DFT results

compound & space group & case & method & remark & result \\
\hline
AlFeIr$_{2}$ & Fm$\bar{3}$m & - & r²SCAN & - & unscreened plasma energy of free electrons 4.40 eV; lowest plasmon 20.65 eV; sunlight absorbed by an opaque piece 49 %; daylight through a 10 nm film 16 %; mean interband ε2 from 800 to 2500 nm 14 \\
MgGa6Sn & Amm2 & - & r²SCAN & - & electrons per atom (filled shells, Ga 4s) 1.3; band centre from the Fermi level (filled shells, Ga 4s) -5.41 eV; electrons per atom (filled shells, Ga 4p) 1.9; band centre from the Fermi level (filled shells, Ga 4p) -4.03 eV; electrons per atom (filled shells, Sn 5s) 1.5; band centre from the Fermi level (filled shells, Sn 5s) -6.59 eV \\
FeCo2Ir6 & P-31m & - & SevenNet-l3i5 (machine-learned potential) & not the ground state & transverse speed of sound in a polycrystal 2.662 km/s; elastic Debye temperature 369.8 K \\
Ga$_{2}$SrSi$_{2}$ & I4/mmm & - & r²SCAN & - & nearest neighbours (Si–Si) 2.42 Å; nearest neighbours (Ga–Si) 2.59 Å; nearest neighbours (Sr–Ga) 3.31 Å \\
Sc2Pd3 & Cmcm & - & r²SCAN & - & field gradient Vzz (Sc) 0.91 ×10²¹ V/m²; field gradient's asymmetry (Sc) 0.01; quadrupole coupling size (Sc) 4.84 MHz; highest NQR line (Sc) 1.04 MHz \\
(111) Sc$_{2}$MgS$_{4}$ thiospinel surface & - & half a plane of Sc termination above Mg & r²SCAN & - & filled surface states above valence top 0.45 eV; tensile surface stress averaged over directions -0.1 N/m \\
FeTi$_{3}$B$_{7}$ & Cmcm & - & r²SCAN & - & states at the Fermi level per eV per atom of its element (Ti 3d) 0.62; states at the Fermi level per eV per atom of its element (Fe 3d) 1.17; states at the Fermi level per eV per atom of its element (B 2p) 0.079 \\
KSbO$_{3}$ & Fd$\bar{3}$m & at 300 K & r²SCAN & - & frequency below which heat is carried (50%) 103 cm-1; frequency below which heat is carried (90%) 349 cm-1 \\
Ru$_{2}$CaP$_{2}$ & I4/mmm & - & PBEsol+SOC & - & density of states within about 0.2 eV of the Fermi level 0.280 states/eV per atom \\
Cs2Mn(CO3)2 & R-3m & - & r2SCAN+U & - & electron density of states mass 2.0 m_e; effective density of conduction states at 300 K 6.9e+19 per cm³; distance to the next conduction band of its spin 0.19 eV; hole mass 2.3 m_e; hole density of states mass 6.3 m_e; effective density of valence states at 300 K 4e+20 per cm³ \\
Pu$_{3}$NpK$_{3}$S$_{8}$ & R$\bar{3}$m & - & r2SCAN+rVV10 & - & magnetisation 0.49 T \\
NaPO3 & P-1 & - & r²SCAN & - & electron Frohlich coupling 2.72; electron polaron binding 180 meV; electron polaron mass 0.92 m_e; hole Frohlich coupling 14.0; mean longitudinal polar phonon 64 meV \\
Sc3Ni4Ge2Si2 & Immm & - & r²SCAN & - & shear modulus 96.1 GPa; Young's modulus 236 GPa; Poisson ratio 0.23; density 5.97 g/cm³; hydrostatic bulk modulus 145 GPa; universal anisotropy index 0.05 \\
Ga$_{3}$RhSc$_{4}$ & Pmm2 & - & r²SCAN & - & states at the Fermi level per eV per atom of its element (Sc 3d) 0.77; states at the Fermi level per eV per atom of its element (Rh 4d) 0.32; states at the Fermi level per eV per atom of its element (Ga 4s) 0.019; states at the Fermi level per eV per atom of its element (Ga 4p) 0.33 \\
Ga$_{3}$AuO$_{6}$ & P2/m & - & r²SCAN & - & volume 10.7 Å³ per atom \\
CrPdLiO$_{4}$ & Imma & - & r2SCAN+U & - & density 5.17 g/cm³; energy above competing phases -6 meV/atom \\
Ag$_{2}$Sr$_{2}$TeSeF$_{2}$ & P4mm & - & HSE06 & - & calculated band gap 1.93 eV \\
TiTl2 & C2/m & double counting: fixed, bands: r2scan, kelvin: 600 & r2SCAN+DMFT at 600 K with a fixed double counting & - & magnetic ions' share of the states at the poorer edge of the gap by DMFT, taken as 0 if there is no gap or a wide band sets it 0.00 % \\
Ga$_{2}$RuLa$_{3}$ & Pnma & - & r²SCAN & - & electrons per atom (filled shells, Ga 4s) 1.2; band centre from the Fermi level (filled shells, Ga 4s) -6.08 eV; electrons per atom (filled shells, Ga 4p) 2.1; band centre from the Fermi level (filled shells, Ga 4p) -1.51 eV \\
amorphous TeO2 & - & V on Te's site, mean over sites & HSE06 & this method failed its lab check; a learned potential made the glass & transition level above valence band (+1/0) 1.78 eV; transition level below conduction band (+1/0) 2.14 eV; transition level above valence band (0/-1) 2.34 eV; transition level below conduction band (0/-1) 1.58 eV \\
Ti$_{2}$MgO$_{5}$ & Cmcm & at 300 K & r²SCAN & - & lattice thermal conductivity (a) 5.5 W/(m K); lattice thermal conductivity (b) 3.6 W/(m K); lattice thermal conductivity (c) 3.8 W/(m K) \\
CoNa₂Te₂F & P3̄m1 & - & r²SCAN & - & colour CIELAB (L*) 66; colour CIELAB (a*) 2; colour CIELAB (b*) 11; colour CIELAB (C*) 11 \\
NiGe(101) covered by NbAs(103) & - & - & r2SCAN+rVV10 & - & work of separation 2.56 J/m²; shortest distance across 2.25 Å; contact potential 0.145 eV \\
AlAgSc & P$\bar{6}$2c & - & AM05 & doubtful: it includes the strain energy of another functional's geometry & formation energy -0.38 eV per atom \\
AlZnB & P3m1 & - & r²SCAN & - & mean Bader charge (Zn) -0.46 e; mean Bader charge (Al) 1.56 e; mean Bader charge (B) -1.10 e \\
anatase HfO2 & I41/amd & - & r²SCAN & - & rms displacement along one axis at 298 K (Hf) 0.059 Å; rms displacement along one axis at 298 K (O) 0.085 Å \\
Zn$_{5}$Rh$_{6}$Ca & Immm & - & r²SCAN & - & permittivity at 633 nm (ε1) -2.1; permittivity at 633 nm (ε2) 14 \\
AlInZnO$_{4}$ & Cmcm & point defect In$_{Zn}$, in the growth that favours it most & r2SCAN with HSE06 band edges & - & formation energy with Fermi level at valence band top (charge +1) -2.12 eV; formation energy with Fermi level at valence band top (charge 0) 1.18 eV \\
TiP-type HfAs & P63/mmc & - & r²SCAN & - & highest mode slope 2.9 cm-1/GPa; highest mode Gruneisen parameter 1.55; least Gruneisen parameter of modes from 50 cm-1 1.39; bulk modulus 134 GPa \\
BeVH & Cmcm & - & r²SCAN & - & states at the Fermi level 0.11 per eV per atom \\
MgSrP$_{3}$O$_{2}$N$_{5}$ & P2$_{1}$/c & point defect La$_{Sr}$ & r2SCAN with HSE06 band edges & further charges may be stable & unpaired electrons (charge +1) 0.00; unpaired electrons (charge 0) 1 \\
Cs3Au3P2 & R-3m & - & PBEsol, with the gap widened to HSE06's & - & electronic permittivity with the gap widened to HSE06's 6.4; static permittivity with the gap widened to HSE06's 13.1 \\